We ran LDA on CuI in R3m and found that its unit cell volume (hexagonal axes) is 623.4 Å³ and its number of formula units Z is 12.

When orthorhombic Mg4Eu2SmAl7 in Immm, #71 is calculated with PBE+U, the cell volume V is 640.4 Å³ and the number of atoms in the cell is 28.

We ran rVV10 on monoclinic C4O2Te4 in P21/c, #14 and found that its unit-cell volume is 449.5 Å³, its number of formula units Z is 2 and its volume per atom is 22.48 Å³.

We ran r2SCAN+rVV10 on trigonal RbGeIO6 in P312, #149 and found that its unit cell volume (9 atoms) is 138.6 Å³.

We ran r2SCAN on Os2WTe3 in P4/mmm and found that its volume of the unit cell (Z = 1) is 140.6 Å³.

When rhombohedral Cu3ScSe3 in R-3, #148 is calculated with r2SCAN, the unit cell volume (hexagonal axes, Z = 6) is 775.7 Å³.

When LaIn2NC2 in P-3m1 is calculated with HSE06, the unit cell volume (Z = 1) is 90.53 Å³.

We ran r2SCAN+D3(BJ) on monoclinic ordered SnTe1.5S0.5 in Cm, #8 and found that its unit cell volume is 720.2 Å³, its number of atoms in the cell is 24 and its volume per atom is 30.01 Å³.

We ran r2SCAN on triclinic TaF in P-1, #2 and found that its volume of the conventional unit cell (Z = 40) is 1246 Å³.

When monoclinic In8N7As in Cm, #8 is calculated with PBE (remark: doubtful: the k-mesh, or the interpolation on it, may be too coarse), the volume of the conventional unit cell (32 atoms) is 557.4 Å³.

When trigonal Mo3NbS5Se3 in P3m1, #156 is calculated with optB88-vdW, the volume of the unit cell is 239.3 Å³ and the number of atoms in the cell is 12.

We ran vdW-DF-cx on NaAl11O17 in P63/mmc and found that its conventional cell volume is 621.8 Å³, its number of atoms in the cell is 58 and its volume per atom is 10.72 Å³.

We ran r2SCAN on tetragonal ordered Mg0.25Cd0.25Zn0.5Se in I-42m, #121 and found that its unit-cell volume (16 atoms) is 399.8 Å³.

We ran MACE-MPA-0 (machine-learned potential) on tetragonal Hf3Nb2S10 in I4/mmm, #139 and found that its unit-cell volume is 587.2 Å³, its number of atoms in the cell is 30 and its volume per atom is 19.57 Å³.

We ran r2SCAN on rhombohedral Pb2Si3C3Sn2 in R3m, #160 and found that its unit cell volume (hexagonal axes) is 556.8 Å³ and its number of atoms in the cell is 30.

We ran r2SCAN+SOC on trigonal In4N3As in P3m1, #156 and found that its cell volume (Z = 1) is 145.9 Å³.

When tetragonal Zr2Ga in I4/mcm, #140 is calculated with BLYP, the volume of the conventional unit cell is 255.0 Å³ and the number of formula units Z is 4.

When rhombohedral Sr2AuN in R3m, #160 is calculated with PBEsol, the cell volume (hexagonal axes) is 279.0 Å³ and the number of atoms in the cell is 12.

We ran SOGGA on W3Ir in Pm-3n and found that its volume of the conventional unit cell is 122.3 Å³, its number of formula units Z is 2 and its volume per atom is 15.29 Å³.

We ran r2SCAN-L on HfSn2O6 in P-31m and found that its unit cell volume is 109.3 Å³ and its number of formula units Z is 1.

When hexagonal Mg2ZnO3 in P-6m2, #187 is calculated with SevenNet-0 (machine-learned potential), the unit cell volume is 137.9 Å³ and the number of formula units Z is 2.

We ran r2SCAN+rVV10 on K2TlGdI6 in C2 and found that its conventional cell volume (20 atoms) is 916.2 Å³.

When tetragonal Lu2Pd3ZnSi4 in P-4m2, #115 is calculated with HISS, the unit cell volume is 164.8 Å³ and the number of atoms in the cell is 10.

We ran r2SCAN+rVV10 on orthorhombic LiAgO2 in Cmme, #67 and found that its conventional cell volume (16 atoms) is 176.5 Å³.

When CsKLaTaO5 in P4/nmm is calculated with r2SCAN, the cell volume V is 321.1 Å³, the number of atoms in the cell is 18 and the volume per atom is 17.84 Å³.

When monoclinic Dy2Ru2GaSi3 in Pm, #6 is calculated with r2SCAN, the unit cell volume is 143.7 Å³, the number of atoms in the cell is 8 and the volume per atom is 17.96 Å³.

We ran optB86b-vdW on trigonal HfZrOCl2 in P3m1, #156 and found that its cell volume (Z = 1) is 89.20 Å³.

When monoclinic K2CP2 in C2/m, #12 is calculated with PBEsol, the unit cell volume is 278.9 Å³ and the number of formula units Z is 2.

We ran MACE-MPA-0 (machine-learned potential) on tetragonal BeGeN2 in I-42d, #122 and found that its unit cell volume is 151.4 Å³, its number of formula units Z is 4 and its volume per atom is 9.462 Å³.

We ran r2SCAN on cubic EuFe4P12 in Im-3, #204 and found that its unit cell volume (34 atoms) is 472.6 Å³.

When orthorhombic CsLiO in Pnma, #62 is calculated with HSE06, the conventional cell volume is 234.7 Å³ and the number of formula units Z is 4.

We ran PBEsol on In3NP2 in P3m1 and found that its volume of the unit cell (6 atoms) is 131.4 Å³.